Simulation summary

Compound & Space group & Method & Slope of Eg versus pressure [meV/GPa] & Computed band gap volume deformation potential [eV] & Computed logarithmic volume derivative of the minimum direct bandgap [eV] & Bulk modulus B [GPa] \\
\hline
HfF4 & C2/c & DFT-r2SCAN & 16.4 & -2.37 & -2.41 & 145 \\